Fe5Co4Pt (space group P4/mmm) was studied in SevenNet-0 (machine-learned potential) (remark: doubtful: it relaxed to a cell whose proportions differ from the given one's by over 8%), where its volume of the unit cell equals 117.8 Å³ and its number of atoms in the cell equals 10.

NaLiZnSe2 (space group P3m1) was studied in PBEsol, where its volume of the unit cell (5 atoms) equals 102.7 Å³ and its volume per atom equals 20.54 Å³.